Formula & Symmetry & System & Theory & Remark & Result \\
\hline
SrCaAl4O8 & Imm2 & - & DFT-r2SCAN & - & electron DOS effective mass 0.42 m₀; effective density of states at the conduction band edge at 300 K 6.9e+18 per cm³; splitting between the lowest and second-lowest conduction bands 2.37 eV; m$_{h}$* 4.6 m₀; effective hole mass for density of states calculations 8.1 m₀; valence-band effective DOS at 300 K 5.8e+20 per cm³ \\
rhombohedral As3 B1 In3 N1 & R3m & - & DFT-HSE06 & doubtful: it includes the strain energy of another functional's geometry & E$_{form}$ 0.56 eV per atom \\
Zr3FeCo8 & R3m & - & DFT-r2SCAN & - & Drude plasma frequency 2.69 eV; rms electron group velocity at E$_{F}$ 2.39 ×10⁵ m/s; interconnect figure of merit ρλ 18.5 ×10⁻¹⁶ Ω m²; ω$_{p}$,min 2.39 eV; largest intraband plasma frequency 2.83 eV; best-axis ρλ 17.2 ×10⁻¹⁶ Ω m² \\
orthorhombic Li1 Te2 Tl3 & Ibam & - & r2SCAN+rVV10 & - & Tl 6s electron count per atom (filled states) 1.8; centroid of the occupied Tl 6s PDOS (E$_{VBM}$ = 0) -5.29 eV; Tl 6p electron count per atom (filled states) 1.2; Te 5s electron count per atom (filled states) 1.7; centroid of the occupied Te 5s PDOS (E$_{VBM}$ = 0) -10.69 eV; Te 5p electron count per atom (filled states) 4.5 \\
AgCuGa2O4 & P-6m2 & Cu vacancy, in the growth that favours it most & r2SCAN with HSE06 band edges & - & formation energy for E$_{F}$ in the middle of the band gap 0.72 eV \\
tetragonal As1 Ga1 Ir2 Ta2 & I$\bar{4}$2d & - & DFT-HSE06 & - & E$_{form}$ -0.78 eV per atom \\
Tb7MnBr12 & R-3 & - & r2SCAN+rVV10 & - & Tb 5d electron count per atom (filled states) 1.9; centroid of the occupied Tb 5d PDOS (E$_{VBM}$ = 0) -2.94 eV; Mn 3d electron count per atom (filled states) 5.5; centroid of the occupied Mn 3d PDOS (E$_{VBM}$ = 0) -2.49 eV; Br 4p electron count per atom (filled states) 5.3; centroid of the occupied Br 4p PDOS (E$_{VBM}$ = 0) -5.21 eV \\
orthorhombic K3 Li1 Te2 & Ibam & - & r2SCAN+rVV10 & - & E_above_hull 54 meV per atom; atomisation energy per atom 2.74 eV per atom; mass per unit volume 2.87 g/cm³; SOC-corrected formation energy -1.172 eV per atom \\
K2AcPuS4 & P2/m & - & r2SCAN+rVV10 & - & E_above_hull 14 meV per atom; atomisation energy per atom 4.78 eV per atom; mass per unit volume 4.88 g/cm³; SOC-corrected formation energy -2.057 eV per atom \\
monoclinic O7 Si2 Sr1 Zr1 & P2$_{1}$/c & - & DFT-r2SCAN & - & Froehlich coupling parameter of the electron polaron 8.79; Frohlich coupling strength for holes 8.45; ⟨ħω_LO⟩ 66 meV \\
orthorhombic Hf1 Rh6 Y5 & Immm & - & DFT-r2SCAN & - & C$_{44}$ 38.9 GPa; C$_{55}$ 28.3 GPa; C$_{66}$ 39.9 GPa \\
t-ZrO$_{2}$(001) on Pb$_{2}$ZrTiO$_{6}$(110) [perovskite (100)] & - & - & r2SCAN+rVV10 with HSE06 band edges & - & valence band offset of ZrO$_{2}$ with respect to Pb$_{2}$ZrTiO$_{6}$ -1.54 eV \\
tetragonal Ag2 La2 O2 Se1 Te1 & P4mm & substitutional zirconium on the lanthanum site, site multiplicity 1, Wyckoff letter b, coordinates 0.5, 0.5, 0.6 & r2SCAN with HSE06 band edges & - & E(+/0) - E$_{VBM}$ 1.77 eV; E$_{CBM}$ - E(+/0) 0.28 eV \\
NiP4O11 & P21/c & - & r2SCAN+U & - & E_above_hull 0.0 meV per atom; mass per unit volume 2.86 g/cm³ \\
tetragonal Ca1 N2 Re1 & P4/mmm & - & DFT-r2SCAN & - & size of the Re NMR quadrupolar coupling C$_{Q}$ 2919 MHz; highest ν$_{NQR}$(Re) 876 MHz; EFG tensor eigenvalue V$_{zz}$ for N 5.33 ×10²¹ V/m²; η of the EFG at N 0.05; size of the N NMR quadrupolar coupling C$_{Q}$ 2.64 MHz; highest ν$_{NQR}$(N) 2.01 MHz \\
monoclinic Ag(C$_{6}$H$_{4}$N$_{2}$)$_{2}$(NO$_{3}$) & C2 & - & r2SCAN+SOC & - & r2SCAN band gap with spin-orbit coupling 1.86 eV \\
L21 Fe$_{2}$TiAl & - & (331) slab & DFT-r2SCAN & - & electron work function 4.12 eV \\
rhombohedral Co2 Ni1 V1 & R$\bar{3}$m & - & DFT-r2SCAN & - & u$_{rms}$ of V along c at 298 K 0.065 angstrom; root-mean-square displacement of vanadium perpendicular to the c axis at 298 K 0.062 angstrom; u$_{rms}$ of Co along c at 298 K 0.060 angstrom; root-mean-square displacement of cobalt perpendicular to the c axis at 298 K 0.059 angstrom; u$_{rms}$ of Ni along c at 298 K 0.064 angstrom; root-mean-square displacement of nickel perpendicular to the c axis at 298 K 0.064 angstrom \\
C15H9NO3 & P21 & - & r2SCAN+rVV10 & - & mean Bader basin volume V$_{Bader}$ of C 11.0 Å^3; mean Bader basin volume V$_{Bader}$ of H 6.4 Å^3; mean Bader basin volume V$_{Bader}$ of O 16.6 Å^3; mean Bader basin volume V$_{Bader}$ of N 6.6 Å^3 \\
P21/m Zn3Mo2O9(001) on I41/a CaMoO4(001) & - & - & r2SCAN+rVV10 & - & interfacial work of separation 1.06 J/m^2; shortest nearest-neighbour distance across the interface 2.11 angstrom; dipole potential step across the interface -0.0910 eV \\
monoclinic Cu2 P7 & C2/m & - & DFT-r2SCAN & - & mean net atomic charge of Cu from Bader analysis 0.31 e; mean net atomic charge of P from Bader analysis -0.09 e \\
NbFe2Pt & P4/mmm & - & DFT-r2SCAN & - & unscreened plasma energy of the conduction electrons 4.24 eV; energy of the lowest plasmon mode 12.94 eV; solar-weighted absorptance of an optically thick sample 40 %; VLT (10 nm film) 10 %; width of the energy range where the principal components of Re ε differ in sign 0.00 eV; absorptive part ε$_{2}$ of the interband dielectric function averaged from 800 to 2500 nm 30 \\
SnSe(010) [Cmcm] with a NiO(100) overlayer & - & - & r2SCAN+rVV10 & - & interfacial work of separation 1.00 J/m^2; shortest nearest-neighbour distance across the interface 2.67 angstrom; dipole potential step across the interface 0.58 eV \\
monoclinic ZnH$_{2}$C$_{4}$O$_{4}$ & C2/c & - & DFT-r2SCAN & - & one-dimensional r.m.s. amplitude of vibration of zinc atoms at 0 K 0.048 angstrom; one-dimensional r.m.s. amplitude of vibration of hydrogen atoms at 0 K 0.151 angstrom; one-dimensional r.m.s. amplitude of vibration of carbon atoms at 0 K 0.065 angstrom; one-dimensional r.m.s. amplitude of vibration of oxygen atoms at 0 K 0.070 angstrom \\